Calculated properties

1. elpasolite cesium silver bismuth chloride: B3LYP calculated band gap 3.32 eV; vs lab value: band gap 2.77 eV (double perovskite)
2. AgCu4(AsO4)3 (space group C2/c): HSE06 highest Cu on-site moment magnitude within atom-centered spheres 0.79 μB
3. HfO2 (hafnium oxide) (space group Pca21), V_O-V_O associate: HSE06 complex binding energy (> 0 is attractive) for V_O⁺² + V_O⁺² -> (V_O–V_O)⁺⁴ -0.15 eV, complex binding energy (> 0 is attractive) for V_O⁺¹ + V_O⁺¹ -> (V_O–V_O)⁺² -0.03 eV, complex binding energy (> 0 is attractive) for V_O⁰ + V_O⁺¹ -> (V_O–V_O)⁺¹ 0.12 eV, complex binding energy (> 0 is attractive) for V_O⁰ + V_O⁰ -> (V_O–V_O)⁰ 0.07 eV, complex binding energy (> 0 is attractive) for V_O⁻¹ + V_O⁻¹ -> (V_O–V_O)⁻² 0.38 eV, complex binding energy (> 0 is attractive) for V_O⁻² + V_O⁻² -> (V_O–V_O)⁻⁴ 0.59 eV
4. PdBe3 (space group I4/mmm), (213) slab: r²SCAN workfunction 4.80 eV
5. BaTiN2 (space group P4/nmm): r2SCAN with spin–orbit coupling (remark: The undoped crystal's own electrons and holes change the coefficient by 10 μV/K or more up to 10¹⁸ per cm³ at 900 K, and the second set's often at heavier doping and lower temperature too. Those values hang on the gap, and on giving electrons and holes the same relaxation time. r2SCAN usually makes a gap too narrow. HSE06 gives these bands a gap of 1.74 eV) ni(600 K) 1.2e+16 cm^-3, ni(900 K) 4.8e+17 cm^-3
6. ScxMo1−xN (x = 0.875) (space group Fm-3m), random-alloy phase: HSE06 calculated band gap 0.66 eV
7. Fe2Pd4SeS3 (space group Cm): PET-OMat-S (machine-learned potential) E_form -0.30 eV per atom
8. Ho6IrO12 (space group R-3): HSE06 (remark: 4f levels left out) calculated band gap 2.02 eV
9. BaCuP (space group P-6m2): r²SCAN ratio of bulk to shear moduli (K/G) 1.53, longitudinal wave velocity 4.64 km/s, transverse elastic wave velocity vt 2.74 km/s, vm 3.04 km/s, Debye temperature 317 K, κph,min 0.69 W/(m K)
10. CuScTe2 (space group P3m1): r2SCAN+rVV10 r2SCAN full-QHA average linear CTE at 300 K 13.4 ppm/°C, r²SCAN fraction of the positive part of CTE(300 K) compensated by modes with γi < 0 3 %, adiabatic temperature change with pressure dT_ad/dP (300 K, r2SCAN with dispersion) 7.2 K/GPa
11. SrPtSn (space group Pnma), wavelength: 827, thickness: 10: r2SCAN, for the best-conducting or the mean polarisation (remark: above a zero of ε1 at 2.42 eV that is too damped to count) lowest plasmon energy for the most conductive or the average polarisation 12.03 eV
12. Pt2CuAl (space group P4/mmm), In_Cu, 25% In: r²SCAN DOS within ~0.4 eV of EF 0.230 states/eV per atom
13. CuGaAl6 (space group P4/mmm): r²SCAN imaginary dielectric function ε2 (interband only) at 0.5 eV 180, imaginary dielectric function ε2 (interband only) at 0.75 eV 97, imaginary dielectric function ε2 (interband only) at 1 eV 53, imaginary dielectric function ε2 (interband only) at 1.25 eV 28, imaginary dielectric function ε2 (interband only) at 1.5 eV 20, imaginary dielectric function ε2 (interband only) at 2 eV 32
14. Mg3YLu2Rh2Au (space group Amm2): LDA DOS within ~0.2 eV of EF 0.585 states/eV per atom
15. TiMo2Se6 (space group P3m1), +3.6% shear strain between [1-100] and [11-20]: LDA (remark: doubtful: the average over energy may be far from the value at the Fermi level itself, and can even change the other way) DOS within ~0.2 eV of EF 0.201 states/eV per atom
16. Y4Ga2N (space group I4/mmm): r²SCAN width of the hyperbolic region 0.00 eV, average interband dielectric loss factor ε″ over the 800–2500 nm band 23
17. La2MgGeO6 (space group R-3), (10-14) surface, ending in O over O and La2MgGeO2, from the bulk band edges: HSE06 surface electron affinity (EA) 1.42 eV
18. BaCu2Zn2 (space group C2/c): r²SCAN L* value 80, color coordinate a* 3, CIELAB yellow-blue coordinate b* 7, C* (CIELAB color) 7
19. La2Mg3Pt2Al (space group Cm): r²SCAN 3p-projected electron count per Al site in the occupied bands 2.5, centre of gravity of the occupied Al 3p states with respect to the Fermi energy -2.53 eV
20. Rh2CrSn (space group I4/mmm): r²SCAN atomic volume 15.1 A^3/atom
21. Ta4GeC2As (space group P-6m2): r²SCAN ħω_p (intraband, unscreened) 4.29 eV, lowest unscreened intraband plasma energy over electric-field directions 4.15 eV, lowest plasmon energy ħω_pl 22.08 eV, negative of the ratio of the real to the imaginary part of the permittivity at 633 nm 0.09, solar absorptivity of the opaque material 43 %, T_vis of a 10 nm film 24 %
22. KLiMgTe2 (space group I-4m2): r²SCAN atomic volume 31.1 A^3/atom
23. P42/mnm TiO2(110) on 4H SiC(10-10): r2SCAN+rVV10 W_sep 1.86 J/m², closest atomic contact across the interface 1.48 Å, interfacial dipole shift 0.29 eV
24. CaMgSbH (space group P-6m2): HSE06 atomic volume 20.7 A^3/atom
25. wurtzite-derived Zn2PN3, P 2p3/2 core level: HSE06 core-level binding energy referenced to the VBM 130.76 eV
26. fülöppite Pb3Sb8S15: r2SCAN+rVV10 shifted to the HSE06 gap refractive index n for 589 nm light polarised at 16° to the c axis 3.27, refractive index at 589 nm for light polarized at 21° to a 3.79, index of refraction for b-polarized light (589 nm) 3.89
27. NaZnP (space group P63/mmc): GGA-PBEsol θD from the mean sound velocity 365.2 K
28. GdGaAl3 (space group Fmm2): GGA-PBEsol cell length a 5.827 Å, lattice parameter b 5.858 Å, lattice parameter c 11.24 Å, D_calc 5.330 g/cm3, mean distance to the closest neighbouring atom 2.645 Å, mean nearest-neighbour (NN) distance of gadolinium for a coordination number of 16 3.327 Å
29. I41/amd LuVO4(100) on I41/amd ThSiO4(100): r2SCAN+rVV10 with HSE06 band edges ΔEv (film relative to the substrate) -0.0655 eV, ΔEc (film relative to the substrate) -2.45 eV
30. SnGeTe3 (space group P-31m), at 300 K: r2SCAN+rVV10 median mean free path Λ of thermal energy carriers 30 nm, median velocity of the phonons responsible for heat conduction 1.5 km/s, thermal-conductivity-weighted median phonon lifetime 16 ps
31. Ca(AsF6)2 (space group P-4m2): r²SCAN powder SHG coefficient 0.27 pm/V, maximum second-order NLO coefficient d for co-polarized fundamental and SH waves 0.37 pm/V, Miller's ratio 0.328 pm/V
32. Cu2MgSiSe3S (space group Cm), P on Si's site: r2SCAN with HSE06 band edges zero-phonon line energy E_ZPL for capture of a hole by the defect with charge 0 1.24 eV, Franck–Condon shift for hole capture at charge 0 0.28 eV, ⟨ħω⟩ (h⁺ capture, initial q = 0) 24 meV, lower bound to the Huang-Rhys S factor for hole capture at a centre in charge state 0 11.6, classical hole capture barrier (q = 0) 0.82 eV, peak emission energy Eem for hole capture at charge 0 (if radiative) 0.96 eV